First-principles data

When C28H12F4I2N2 in P-1, No. 2 is calculated with r²SCAN+rVV10, the nearest-neighbour C–H distance is 1.08 Å, the smallest carbon–carbon separation d_min is 1.22 Å, the nearest-neighbour C–N distance is 1.32 Å, the nearest-neighbour C–F distance is 1.34 Å and the nearest-neighbour C–I distance is 2.10 Å.
When LaCo4P12 in Im-3, No. 204 is calculated with r2SCAN, the smallest phosphorus–phosphorus separation d_min is 2.25 Å, the nearest-neighbour Co–P distance is 2.26 Å and the nearest-neighbour La–P distance is 3.01 Å.
We ran r2SCAN on Y5Si3N9 in Cmce, No. 64 and found that its nearest-neighbour Si–N distance is 1.69 Å and its nearest-neighbour Y–N distance is 2.22 Å.
When Ti3RhP2 in P-4m2 is calculated with r2SCAN, the nearest-neighbour Ti–P distance is 2.48 Å and the nearest-neighbour Ti–Rh distance is 2.55 Å.
We ran r2SCAN on Ti6CN5 in C2/m, No. 12 and found that its nearest-neighbour Ti–C distance is 2.08 Å and its nearest-neighbour Ti–N distance is 2.11 Å.
When Mg3ZrPt2 in Pmc2_1, No. 26 is calculated with r2SCAN, the nearest-neighbour Mg–Pt distance is 2.62 Å and the nearest-neighbour Zr–Pt distance is 2.72 Å.
When Sr2PtGeN in P2_1/m, No. 11 is calculated with r2SCAN, the nearest-neighbour Ge–N distance is 1.85 Å, the nearest-neighbour Pt–Ge distance is 2.38 Å and the nearest-neighbour Sr–N distance is 2.52 Å.
When FrCuCl4 in C2/c, No. 15 is calculated with r²SCAN+rVV10, the nearest-neighbour Cu–Cl distance is 2.16 Å and the nearest-neighbour Fr–Cl distance is 3.55 Å.